| Formula | Symmetry | Theory | Result |
|---|---|---|---|
| Na2Zn2PAs | P-6m2 | r2SCAN meta-GGA | cell volume V 123.9 Å³; number of atoms in the cell 6; volume per atom 20.66 Å³ |
| NiAg3InBi | P3m1 | DFT (PBEsol) | cell volume V 111.5 Å³; number of atoms in the cell 6 |